First-principles data

Formula	Symmetry	Functional	Result
HfAuGa2	P4/mmm	DFT-r2SCAN	cohesive energy (E_coh) 4.32 eV/atom; total DOS at the Fermi energy 0.32 per eV per atom; unenhanced Sommerfeld coefficient γ 3.00 mJ/(mol K²); D_calc 12.47 g/cc; DFT+SOC formation energy -0.466 eV/atom
Sc4Bi3Se	No. 65	r²SCAN+rVV10	cohesive energy (E_coh) 4.47 eV/atom; total DOS at the Fermi energy 0.33 per eV per atom; unenhanced Sommerfeld coefficient γ 6.32 mJ/(mol K²); D_calc 7.32 g/cc; DFT+SOC formation energy -1.057 eV/atom
As3P	No. 63	DFT-r2SCAN	cohesive energy (E_coh) 2.92 eV/atom; total DOS at the Fermi energy 0.07 per eV per atom; unenhanced Sommerfeld coefficient γ 0.64 mJ/(mol K²); D_calc 5.08 g/cc
ZnIn6Sn	No. 12	DFT-r2SCAN	cohesive energy (E_coh) 2.31 eV/atom; total DOS at the Fermi energy 0.43 per eV per atom; unenhanced Sommerfeld coefficient γ 8.16 mJ/(mol K²); D_calc 7.11 g/cc; DFT+SOC formation energy 0.078 eV/atom
Sc4HfZr3	No. 31	DFT-r2SCAN	cohesive energy (E_coh) 4.94 eV/atom; total DOS at the Fermi energy 1.22 per eV per atom; unenhanced Sommerfeld coefficient γ 22.96 mJ/(mol K²); D_calc 5.50 g/cc; DFT+SOC formation energy 0.006 eV/atom
GeI3Br4	No. 38	r²SCAN+rVV10	cohesive energy (E_coh) 2.17 eV/atom; total DOS at the Fermi energy 0.06 per eV per atom; unenhanced Sommerfeld coefficient γ 1.20 mJ/(mol K²); D_calc 4.11 g/cc; DFT+SOC formation energy -0.376 eV/atom
HI8	P-1	r²SCAN+rVV10	cohesive energy (E_coh) 1.47 eV/atom; total DOS at the Fermi energy 0.26 per eV per atom; unenhanced Sommerfeld coefficient γ 5.40 mJ/(mol K²); D_calc 4.85 g/cc; DFT+SOC formation energy 0.074 eV/atom
CeY2PuSe4	No. 10	DFT-r2SCAN	cohesive energy (E_coh) 5.24 eV/atom; total DOS at the Fermi energy 0.62 per eV per atom; unenhanced Sommerfeld coefficient γ 11.68 mJ/(mol K²); D_calc 7.21 g/cc; DFT+SOC formation energy -2.021 eV/atom
In4Ga3Sn	No. 7	DFT-r2SCAN	cohesive energy (E_coh) 2.61 eV/atom; total DOS at the Fermi energy 0.42 per eV per atom; unenhanced Sommerfeld coefficient γ 7.84 mJ/(mol K²); D_calc 6.84 g/cc; DFT+SOC formation energy 0.063 eV/atom
Nb3Mn3C	I41md	DFT-r2SCAN	cohesive energy (E_coh) 5.50 eV/atom; total DOS at the Fermi energy 0.46 per eV per atom; unenhanced Sommerfeld coefficient γ 7.56 mJ/(mol K²); D_calc 7.54 g/cc
Nb4Mo2Ga3C3	No. 15	DFT-r2SCAN	cohesive energy (E_coh) 6.15 eV/atom; total DOS at the Fermi energy 0.45 per eV per atom; unenhanced Sommerfeld coefficient γ 12.6 mJ/(mol K²); D_calc 7.98 g/cc
V4GaAl	No. 65	DFT-r2SCAN	cohesive energy (E_coh) 4.42 eV/atom; total DOS at the Fermi energy 0.82 per eV per atom; unenhanced Sommerfeld coefficient γ 11.52 mJ/(mol K²); D_calc 5.93 g/cc